DFT results

Q: What does r2SCAN meta-GGA give for Pt7SnGe2 (space group I4/mmm)?
A: The L* is 81, the a* value is 0.00, the b* value is 2 and the C*ab is 2.